1. Bi₂PdRuZr₂ (space group I4̄2d, #122), at 300 K: r2SCAN 3rd-order/2nd-order force ratio in percent for thermal displacements with classical statistics 14, four-phonon share of heat-carrying phonon scattering in per cent 3, tunnelling contribution as a percentage of thermal conductivity 2
2. CaCuO₆Se₂ (space group C2/c, #15), at 300 K: r2SCAN 3rd-order/2nd-order force ratio in percent for thermal displacements with classical statistics 16, four-phonon share of heat-carrying phonon scattering in per cent 8, tunnelling contribution as a percentage of thermal conductivity 10